First-principles data

Q: What does HSE06 hybrid DFT give for MgMo2O7 in P21?
A: The electronic permittivity is 2.89, the refractive index is 1.70, the birefringence is 0.096, the reflectance below the gap is 0.067 and the electronic polarisability is 14.7 Å³ per formula unit.

Q: What does r²SCAN shifted to the HSE06 gap give for MgZr(PO4)2·4H2O in P-1?
A: The refractive index at 589 nm (at 43° from c) is 1.60, the refractive index at 589 nm (at 13° from b) is 1.62 and the refractive index at 589 nm (at 41° from a) is 1.63.